DFT results

1. triclinic V6CuO15 (No. 2), (0 0 1) surface plane, top layer Cu, then 2 O, half a layer of O and 2 O and, on the other side, top layer half a layer of O, then 2 V, O, O, O, O, O, O, O, O, 2 V, Cu, 2 O, 2 O, 2 O, 2 V and V2O2: r2SCAN meta-GGA mean surface energy 0.77 J/m², mean tensile surface stress averaged over directions -0.6 N/m
2. tetragonal RaIF (No. 129): r2SCAN+rVV10 shifted to the HSE06 gap onset of direct absorption at 1 per μm 5.61 eV, calculated onset above band gap 0.41 eV, onset of direct absorption at 10 per μm 6.13 eV, direct absorption at 589 nm 0.00 per μm, efficiency of an ideal solar cell 0.5 μm thick by direct absorption 0.0 %
3. monoclinic Ga3ZnAg2 (No. 12): r2SCAN meta-GGA elastic constant (C44) 26.1 GPa, elastic constant (C55) 26.6 GPa, elastic constant (C66) 8.3 GPa, elastic constant (C15) 9.1 GPa, elastic constant (C25) -8.6 GPa, elastic constant (C35) 1.7 GPa
4. wallisite (CuPbTlAs2S5), (1 1 0) surface plane: r2SCAN meta-GGA (remark: perhaps lowered by a distortion) surface energy 0.21 J/m2
5. tetragonal Ga7CuLa2 (No. 99): r2SCAN meta-GGA permittivity at 633 nm (ε1) -3.7, permittivity at 633 nm (ε2) 29
6. tetragonal SnLaOS2 (No. 129): r2SCAN meta-GGA (remark: has imaginary modes) most imaginary phonon frequency -64 cm-1, highest phonon frequency 552 cm-1
7. trigonal NbCr2Te6 (No. 162): HSE06 hybrid DFT (remark: not the ground state) calculated band gap 0.00 eV
8. monoclinic Mn2PbI6 (No. 12): r2SCAN+U+rVV10 electron mass (at 2° from c) 0.44 m_e, electron mass (along b) 0.92 m_e, electron mass (at 2° from the normal to the bc plane) 7.0 m_e
9. hexagonal Ni2PdCo3 (No. 187), neutral Co vacancy (next to 6 Co, 3 Ni and 3 Pd), 54-atom cell: r2SCAN+rVV10 (remark: doubtful) net spin moment of the cell 66.76 μB
10. tetragonal Mg4Y3La (No. 123): r2SCAN meta-GGA electrons per atom (filled shells, La 5d) 3.0, band centre from the Fermi level (filled shells, La 5d) -1.13 eV, electrons per atom (filled shells, La 4f) 0.1, band centre from the Fermi level (filled shells, La 4f) -0.60 eV, electrons per atom (filled shells, Y 4d) 2.4, band centre from the Fermi level (filled shells, Y 4d) -1.05 eV
11. monoclinic SnGa24Ge5O48 (No. 10): r2SCANh formation energy -2.04 eV/atom
12. monoclinic NbP4O12 (No. 15): r2SCAN shifted to the HSE06 gap refractive index at long wavelengths 1.66, electronic permittivity 2.76, refractive index at 589 nm 1.69, birefringence at long wavelengths 0.070, birefringence at 589 nm 0.088, onset of direct absorption at 1 per μm 2.44 eV